Q: What does r²SCAN give for Cu2Cr3TiSe8 (space group R-3m)?
A: The number of electrons in occupied 3d states per Cu atom is 9.7, the normalized first moment of the occupied Cu 3d projected density of states about E_F is -2.15 eV, the number of electrons in occupied 3d states per Cr atom is 4.7, the normalized first moment of the occupied Cr 3d projected density of states about E_F is -2.16 eV, the number of electrons in occupied 3d states per Ti atom is 2.6 and the normalized first moment of the occupied Ti 3d projected density of states about E_F is -2.79 eV.

Q: What does r²SCAN give for Cu4HfSi2 (space group P4_2/mnm)?
A: The shear modulus G is 70.9 GPa, the tensile modulus is 186 GPa, the Poisson's ratio is 0.31, the D_calc is 8.74 g/cm^3, the B is 162 GPa and the universal elastic anisotropy index is 0.35.

Q: What does r²SCAN give for Ta2O5 (space group Cm)?
A: The ΔE_f is -3.0 eV/atom.
Experimentally, Ta2O5 (phase not stated) has a formation enthalpy of -2050 kJ/mol (293 K).

Q: What does r²SCAN with HSE06 band edges give for the crystalline Sc3Hf/amorphous HfO2 interface, interfacial oxygen 2 nm⁻² (remark: a learned potential made the glass; doubtful)?
A: The p-type SBH is 4.526 eV.

Q: What does vdW-DF2 give for N5Sb3 (space group C2/c)?
A: The atomic volume is 19 Å^3/atom.

Task: estimate the r²SCAN+rVV10 result for vanadium oxytrifluoride (VOF3) (space group Cm).
Answer: in-plane conduction-band effective mass 31 m_0, density-of-states mass of conduction electrons 18 m_0, CB effective density of states at 300 K 1.9e+21 cm^-3, energy separation to the next conduction band 0.05 eV, hole effective mass 6.1 m_0 and m_h* (∥ layers) 5.8 m_0

Task: estimate the r²SCAN result for InLa2Pd (space group P4/mmm) (remark: metallic, and in good metals electrons carry most of the heat).
Answer: Pugh ratio (K/G) 3.47, longitudinal speed of sound 3.30 km s⁻¹, v_t 1.51 km s⁻¹, mean sound velocity v_m 1.70 km s⁻¹, T_Debye 167 K and minimum lattice thermal conductivity κ_min 0.38 W/m·K

Task: estimate the r²SCAN and r²SCAN+rVV10 result for AgMg2GaSe4 (space group I-42m).
Answer: static dielectric constant 8

Task: estimate the r²SCAN+U result for CrF6In2Rb (space group Pnnm).
Answer: atomic volume 19 Å^3/atom

Task: estimate the HSE result for an Al dopant on a Zr site in orthorhombic calcium zirconate.
Answer: transition level (1+/3+) above E_v 1.17 eV, transition level (1+/3+) below E_c 4.49 eV, transition level (1-/1+) above E_v 1.23 eV and transition level (1-/1+) below E_c 4.43 eV

Q: What does r²SCAN give for La4Ru2Zn3 (space group C2/m)?
A: The number of electrons in occupied 3d states per Zn atom is 9.9 and the normalized first moment of the occupied Zn 3d projected density of states about E_F is -7.18 eV.

Task: estimate the HSE result for CaP2Zn2 (space group P-3m1).
Answer: theoretical E_g 1.5 eV

Q: What does r²SCAN give for La2Cu5Ga (space group Cmcm)?
A: The ΔE_f is -0.2 eV/atom.

Task: estimate the r²SCAN result for InGa4Al (space group C2/m).
Answer: interband ε_2 at 0.5 eV 145, interband ε_2 at 0.75 eV 101, interband ε_2 at 1 eV 100, interband ε_2 at 1.25 eV 72, interband ε_2 at 1.5 eV 48 and interband ε_2 at 2 eV 32

Task: estimate the r²SCAN result for the (001) surface of Sc4TaC4 (space group C2/m).
Answer: specific surface energy 1.3 J/m2

Q: What does HSE give for a (311)-oriented surface of Ba2F6Zn (space group Cmce) (top layer half a layer of F, then 2 F and 2 F, from the bulk band edges)?
A: The surface ionization potential is 8.7 eV.